| crystal | space group | theory | remark | result |
|---|---|---|---|---|
| Al(HF₂)F₂ | No. 12 | r2SCAN | - | conventional cell volume (12 atoms) 129.8 Å³ |
| β-cristobalite SiO2 | I-42d | rigid-ion Morse (force field) | doubtful | conventional cell volume 204.1 Å³; number of atoms in the cell 12 |
| PbEuCl₄ | No. 123 | r²SCAN+rVV10 | - | conventional cell volume (6 atoms) 166.0 Å³ |
| CoPd₄Ni₂Cu | No. 99 | PBEsol | - | conventional cell volume 101.9 Å³; number of formula units Z 1; volume per atom 12.74 Å³ |
| KLa₂PaO₆ | No. 194 | r2SCAN | - | conventional cell volume 324.0 Å³; number of formula units Z 2 |
| λ-manganese(IV) oxide | - | r²SCAN+U | - | conventional cell volume (48 atoms) 525.6 Å³; volume per atom 10.95 Å³ |
| Hf₄Fe₃Rh | No. 123 | MACE-MPA-0 (machine-learned potential) | - | conventional cell volume 127.0 Å³; number of formula units Z 1 |
| KCr2Te2 | I4/mmm | PBE | - | conventional cell volume (10 atoms) 275.3 Å³; volume per atom 27.53 Å³ |
| Bi3(TeO6)(BO3) | P63 | LAK | - | conventional cell volume (28 atoms) 406.3 Å³ |
| NaNbO₂ | No. 156 | PW91 | - | conventional cell volume 93.78 Å³; number of atoms in the cell 8 |
| TiHf₂B₆ | No. 191 | PET-OMAD-S (machine-learned potential) | - | conventional cell volume 83.95 Å³; number of formula units Z 1 |
| Rh₃Pt₃Au₂Zn₄ | No. 139 | HISS | - | conventional cell volume 345.7 Å³; number of formula units Z 2 |